DFT results

* ThCoGe in Cmcm, #63: DFT-r2SCAN Ge 4s orbital occupancy per atom 1.3, centroid of the occupied Ge 4s PDOS (EF = 0) -8.78 eV, Ge 4p orbital occupancy per atom 3.0, centroid of the occupied Ge 4p PDOS (EF = 0) -2.68 eV
* MgCdZn2Se4 in I-42m: r²SCAN+rVV10 shifted to the HSE06 gap static index of refraction (electronic only) 2.37, electronic dielectric constant 5.62, n at 589 nm 2.54, birefringence in the long-wavelength limit 0.004, birefringence at 589 nm 0.009, E_onset (direct absorption, α = 1/μm) 2.47 eV
* Zr₃Au₅ in P4/mmm, #123: DFT-r2SCAN bare conduction-electron plasma energy Ep 2.53 eV, minimum unscreened plasma energy over polarizations 2.05 eV, energy of the lowest-lying plasmon 12.01 eV, αs (opaque sample) 48 %, T_vis of a 10 nm film 24 %, hyperbolic window width 0.00 eV
* ZnNiTiO₄ in P4₁22, #91: r²SCAN+U hull distance 0.0 meV per atom, crystallographic density Dx 5.28 g cm⁻³